Computed values

With r²SCAN+rVV10, we obtain for Ba5Pd4Cu4 [Pmma] a calculated density of 6.70 g/cm3, an energy relative to the most stable decomposition products of 53 meV atom⁻¹, a cohesive energy of 3.80 eV atom⁻¹ and a N(EF) of 0.36 per eV per atom. With r²SCAN, we obtain for Mg3InGa [P21/m] a reflectivity (450 nm) of 86 %, a reflectivity (550 nm) of 85 %, a reflectivity (633 nm) of 83 % and a reflectivity (650 nm) of 84 %. With HSE, we obtain for CsInCl2F2 [P4/mmm] a computed E_gap of 5.1 eV. Calculations on C12H8CuN8NiO4 [C2/c] with r²SCAN+rVV10 yield a B/G of 2.05, a vl of 4.57 km s⁻¹, a S-wave velocity VS of 2.48 km s⁻¹, an average speed of sound of 2.77 km s⁻¹, a θD of 358 K and a minimum lattice thermal conductivity κ_min of 1.0 W/m·K.